{"compound": "Ba2LiScSi2", "space_group": "Ibam", "method": "r2SCAN+rVV10", "total magnetization [μB per formula unit]": 0.00}
{"compound": "Ga2TaO5", "space_group": "Pna21", "method": "r²SCAN", "net moment [μB/formula unit]": 0.00}
{"compound": "Pr4N3", "space_group": "R-3m", "method": "GGA-PBEsol", "remark": "4f moments left out", "magnetic moment per formula unit [μB]": 0.41}
{"compound": "MoSeS", "space_group": "P-6m2", "method": "r²SCAN", "total magnetic moment [μB per formula unit]": 0.00}
{"compound": "Co2Ni3Si3V4", "space_group": "C2", "method": "r²SCAN", "total spin moment [μB per formula unit]": 0.00}
{"compound": "Co4GaY", "space_group": "F-43m", "method": "HSE06", "net moment [μB/formula unit]": 7.28}
{"compound": "As2CoU", "space_group": "P4/nmm", "method": "MS-B86bl", "magnetic moment [μB per formula unit]": 1.16}
{"compound": "LiReAl2", "space_group": "P4/mmm", "method": "r²SCAN", "magnetic moment [μB/formula unit]": 0.00}
{"compound": "EuNb4O12Sr", "space_group": "Amm2", "method": "PBE+U", "net moment per formula unit [μB]": 7.00}
{"compound": "Mg3N", "space_group": "P63/mmc", "method": "GGA-PBE", "magnetic moment [μB per formula unit]": 0.00}
{"compound": "1T-chromium diselenide", "method": "rVV10", "net moment m per formula unit [Bohr magnetons]": 2.22}
{"compound": "InNi9Sb2", "space_group": "P4/mmm", "method": "r²SCAN", "net magnetic moment [μB per formula unit]": 0.00}